First-principles data

Within r2SCAN+rVV10, RbZnScTe3 (Cmcm) is found to have an electrons per atom (filled shells, Te 5s) of 1.8, a band centre from the valence band top (filled shells, Te 5s) of -10.86 eV, an electrons per atom (filled shells, Te 5p) of 4.9 and a band centre from the valence band top (filled shells, Te 5p) of -2.24 eV.
Within r2SCAN+U, LiFeAs₂O₇ (#5) is found to have a mean spins with what they induce (Fe) of 5 μB.
CrMnAs (#129) was studied in PBEsol+DMFT, where its largest lasting moment of a d shell in the paramagnet equals 2.156 μB and its largest instantaneous moment of a d shell equals 2.805 μB.
The (021) surface of La2Ir3Ge5 (Ibam) (ending in La2Ir3Ge5 over La2Ir3Ge5) was studied in r2SCAN meta-GGA, where its tensile surface stress averaged over directions equals 2.3 N/m.
Within r2SCAN meta-GGA, IrPtZn₆ (#69) is found to have a nearest neighbours (Zn–Zn) of 2.58 Å, a nearest neighbours (Ir–Zn) of 2.63 Å and a nearest neighbours (Pt–Zn) of 2.67 Å.
Within r2SCAN+D3(BJ), HgGaAlTe₃Se (#1) (remark: doubtful) is found to have a mean electron mass of 0.18 m_e.
Within r2SCAN meta-GGA, LaScCu₂ (#123) is found to have an electrons per atom (filled shells, Cu 3d) of 9.7 and a band centre from the Fermi level (filled shells, Cu 3d) of -3.21 eV.
Within r2SCAN meta-GGA, GeSi₇ (#215) is found to have a band edge's slope at 300 K (conduction edge at a fixed lattice) of -0.09 meV/K, a band edge's zero point shift (conduction edge at a fixed lattice) of -24 meV and a band edge's shift at 300 K (conduction edge at a fixed lattice) of -40 meV.
A Te_Cd center in CdZnTe₂ (#115) was studied in r2SCAN+rVV10 with HSE06 band edges, where its emission width at 300 K (hole capture at charge -1) equals 0.45 eV.
Within r2SCAN+rVV10 shifted to the HSE06 gap, AgBr₇ (#2) is found to have a refractive index at 589 nm (nearly perpendicular to the ac plane) of 1.86, a refractive index at 589 nm (at 25° from a) of 3.14 and a refractive index at 589 nm (at 34° from c) of 3.50.
Within r2SCAN meta-GGA, NiGeTe (#14) is found to have an interband ε2 (0.5 eV) of 42, an interband ε2 (0.75 eV) of 33, an interband ε2 (1 eV) of 28, an interband ε2 (1.25 eV) of 32, an interband ε2 (1.5 eV) of 30 and an interband ε2 (2 eV) of 32.
Within r2SCAN+rVV10, Cs₂Ce₃S₆ (#12) is found to have a field gradient Vzz (Cs) of -11.7 ×10²¹ V/m², a field gradient's asymmetry (Cs) of 0.00, a quadrupole coupling size (Cs) of 0.969 MHz and a highest NQR line (Cs) of 0.208 MHz.
Conduction-band electrons in RbCuC₂ (#131) was studied in HSE06+SOC, where its highest power factor over relaxation time (300 K) equals 12 ×10¹⁰ W/(m K² s), its highest power factor over relaxation time (600 K) equals 31 ×10¹⁰ W/(m K² s) and its highest power factor over relaxation time (900 K) equals 52 ×10¹⁰ W/(m K² s).
Y₆RhSn₂ (#189) was studied in r2SCAN meta-GGA, where its electrons per atom (filled shells, Y 4d) equals 2.0, its band centre from the Fermi level (filled shells, Y 4d) equals -1.51 eV, its electrons per atom (filled shells, Rh 4d) equals 8.4, its band centre from the Fermi level (filled shells, Rh 4d) equals -2.44 eV, its electrons per atom (filled shells, Sn 5s) equals 1.4 and its band centre from the Fermi level (filled shells, Sn 5s) equals -7.37 eV.
Rb₂Pb₂AsP (#156) was studied in HSE06 hybrid DFT, where its calculated band gap equals 0.76 eV.
BaAg₂SiSe₃S (#1) was studied in r2SCAN+rVV10 and r2SCAN, where its largest longitudinal e equals 0.22 C/m², its largest longitudinal d equals 5.3 pC/N, its largest shear d equals 12.1 pC/N, its size of hydrostatic d equals 2.3 pC/N, its largest longitudinal g equals 49.9 mV m/N and its largest thickness coupling k2 equals 0.6 %.
NaHoS2 (R-3m) was studied in r2SCAN meta-GGA (remark: without LO-TO splitting), where its top optical phonon equals 283 cm-1.
Within r2SCAN meta-GGA, Hf₂RuSi₂ (#127) is found to have a volume of 16.2 Å³/atom.
Within DFT (PBEsol), Hf2ZrTiO8 (I-42m) is found to have a lowest optical phonon at the zone centre (negative if imaginary) of 65.73 cm⁻¹.
SrPt₂As₂ (#14) was studied in r2SCAN meta-GGA, where its highest vibration at Γ, without the longitudinal shift equals 225 cm⁻¹, its lowest optical vibration equals 35 cm⁻¹ and its frequency of Sr in step with its own copies equals 117 cm⁻¹.
Sc₈Rh (#139) was studied in r2SCAN meta-GGA, where its nearest neighbours (Sc–Rh) equals 2.84 Å and its nearest neighbours (Sc–Sc) equals 3.06 Å.
Within r2SCAN meta-GGA, Ba₂Cu₂SbO₆ (#12) is found to have a states at Fermi level with spin-orbit coupling of 0.38 per eV per atom.
Within MACE-MPA-0 (machine-learned potential), RbZn₄P₃ (#166) (in the unit cell of KZn₄P₃) is found to have a shear modulus (Hill average) of 23.49 GPa, a Young's modulus (Hill average) of 61.11 GPa, an elastic constant C11 of 98.22 GPa, an elastic constant C12 of 44.57 GPa, an elastic constant C13 of 29.18 GPa and an elastic constant C33 of 69.88 GPa.
AgTeF₆ (#225) ((111)-plane biaxial strain: +1.6%) was studied in r2SCAN meta-GGA, where its density of states within about 0.2 eV of the Fermi level equals 0.179 states/eV per atom, its energy relative to the unstrained cell equals 0.556 meV/atom and its mean in-plane stress, positive in tension equals 0.282 GPa.
SrNiIrCu (#160) was studied in r2SCAN meta-GGA, where its mean interband ε2 from 800 to 2500 nm equals 26.
AgHg₂AlTe₄ (#121) (at 1.5 gigapascals) was studied in PET-OMat-S (machine-learned potential), where its lowest optical phonon at the zone centre (negative if imaginary) equals 22.96 cm⁻¹.
C₁₈H₈O₂S₂ (#14) was studied in r2SCAN+rVV10, where its hole mass (along a) equals 1.1 m_e and its hole mass (along b) equals 1.1 m_e.
A Cuᵢ⁰ center in Au₂SnSb₂ (#166) (35-atom supercell, referenced to the pure elements) was studied in r2SCAN meta-GGA (remark: doubtful), where its defect formation energy equals 0.43 eV.
TbNi4As2 (P42/mnm) was studied in r2SCAN meta-GGA, where its interband ε2 (0.5 eV) equals 93, its interband ε2 (0.75 eV) equals 54, its interband ε2 (1 eV) equals 27, its interband ε2 (1.25 eV) equals 24, its interband ε2 (1.5 eV) equals 19 and its interband ε2 (2 eV) equals 14.
Within r2SCAN+U, AcCrUO6 (P-31c) is found to have a volume of 15.1 Å³/atom.
FrLiNd₂O₄ (#63) was studied in r2SCAN meta-GGA, where its electron density of states mass equals 0.74 m_e, its effective density of conduction states at 300 K equals 1.6e+19 per cm³, its distance to the next conduction band equals 0.23 eV, its hole mass equals 5.1 m_e, its hole density of states mass equals 6.7 m_e and its effective density of valence states at 300 K equals 4.4e+20 per cm³.
Within r2SCAN meta-GGA, Na₂Zn₃F₈ (#12) is found to have an electron density of states mass of 0.55 m_e, an effective density of conduction states at 300 K of 1e+19 per cm³, a distance to the next conduction band of 4.23 eV, a hole mass of 6.7 m_e, a hole density of states mass of 6.9 m_e and an effective density of valence states at 300 K of 4.5e+20 per cm³.